First-principles data

- Pd5In [P-62m]: AM05 wavenumber of the lowest-lying optical phonon at the Brillouin zone centre (negative if imaginary) 86.31 1/cm
- I6 In2 Rb1 Y1 [R3]: SevenNet-0 (machine-learned potential) wavenumber of the lowest-lying optical phonon at the Brillouin zone centre (negative if imaginary) 21.44 1/cm
- AlLaRu2Ge2 [P4mm]: DFT (PBEsol) wavenumber of the lowest-lying optical phonon at the Brillouin zone centre (negative if imaginary) 88.19 1/cm
- BaCaN4 [C2], -3% biaxial strain in the (001) plane, other dimensions held: HSE06 hybrid DFT (remark: doubtful: the k-mesh, or the interpolation on it, may be too coarse) wavenumber of the lowest-lying optical phonon at the Brillouin zone centre (negative if imaginary) 134.7 1/cm
- Be1 Cd4 Se1 Te4 [I-4m2]: DFT (PBEsol) wavenumber of the lowest-lying optical phonon at the Brillouin zone centre (negative if imaginary) 28.17 1/cm
- Ga4 N3 Sb1 [P3m1]: GFN1-xTB (tight binding) wavenumber of the lowest-lying optical phonon at the Brillouin zone centre (negative if imaginary) 24.85 1/cm
- Ag1 Pt2 V1 [P4/mmm]: optPBE-vdW wavenumber of the lowest-lying optical phonon at the Brillouin zone centre (negative if imaginary) 78.76 1/cm
- δ-AuSn [P63/mmc], +1.2% biaxial strain in the (0001) plane: r2SCAN meta-GGA wavenumber of the lowest-lying optical phonon at the Brillouin zone centre (negative if imaginary) 43.17 1/cm
- Hg2ZnSe2Te [I-4m2]: Stillinger-Weber (force field) wavenumber of the lowest-lying optical phonon at the Brillouin zone centre (negative if imaginary) 47.40 1/cm
- Cu1 Mg2 N2 [C2/m]: SevenNet-l3i5 (machine-learned potential) wavenumber of the lowest-lying optical phonon at the Brillouin zone centre (negative if imaginary) 112.2 1/cm
- Pb1 Se4 Sr3 [Pmmm]: PET-OMat-S (machine-learned potential) wavenumber of the lowest-lying optical phonon at the Brillouin zone centre (negative if imaginary) 14.78 1/cm
- Fe1 Hg1 N1 Ni2 [P4/mmm], on the lattice of FeNi2ZnN: SevenNet-l3i5 (machine-learned potential) wavenumber of the lowest-lying optical phonon at the Brillouin zone centre (negative if imaginary) 100.3 1/cm
- PdSnF6 [R-3m]: DFT (PBEsol) wavenumber of the lowest-lying optical phonon at the Brillouin zone centre (negative if imaginary) -80.87 1/cm
- Hf1 Lu1 N1 [P-6m2], on the lattice of ScHfN: HSE06 hybrid DFT wavenumber of the lowest-lying optical phonon at the Brillouin zone centre (negative if imaginary) 63.82 1/cm
- Ag5 Ir2 [C2/m]: DFT (PBEsol) wavenumber of the lowest-lying optical phonon at the Brillouin zone centre (negative if imaginary) 78.47 1/cm
- Ca2InO3F [P4/nmm]: HISS wavenumber of the lowest-lying optical phonon at the Brillouin zone centre (negative if imaginary) -156.1 1/cm